MEAM (force field) gives zeta-Nb4C3 (under uniaxial strain of -1% in the [11-20] direction) (remark: doubtful: the cells may differ in a second way, such as a distortion that only some of them made, so their differences needn't come from the stated change) a strain energy Es of 0.827 meV atom⁻¹ and a uniaxial normal stress (compression negative) of -3.125 GPa.